Simulation summary

crystal; space group; system; theory; remark; result
CsCuAuBr6; P1; -; HSE; -; sizes of the largest moments within atomic spheres (Cu) 0.56 μB
beta-MoMgO4; -; Nb_Mo defect, lattice site 4i, frac. coords [0.27, 0, 0.91]; r2SCAN with HSE06 band edges; -; "zero phonon line (electron capture at charge 0) 3.17 eV; relaxation energy (electron capture at charge 0) 0.88 eV; mean phonon energy (electron capture at charge 0) 67 meV; lower bound on the Huang Rhys factor (electron capture at charge 0) 13.1; classical barrier to nonradiative capture (electron capture at charge 0) 1.50 eV; emission peak if radiative (electron capture at charge 0) 2.30 eV"
Mg4SSe2Te; C222; uniaxial strain ε = -0.8% along [001]; r²SCAN; -; "longest distance from S to its first shell of neighbours 2.474 Å; mean transverse strain 0.327 %"
hexagonal MnAs(10-10)/tetragonal Cu2CdGeSe4(001); -; -; r2SCAN+rVV10; this method failed a lab check: work of separation; work of separation 0.59 J/m²